Computed values

formula & symmetry & method & DOS at E$_F$ [per eV per atom] \\
\hline
Ca$_3$PtAl$_3$Ge$_2$ & P$\bar{6}$2m & r²SCAN & 0.31 \\
Sr$_3$Mg$_2$Zn$_7$ & R$\bar{3}$m & r²SCAN & 0.44 \\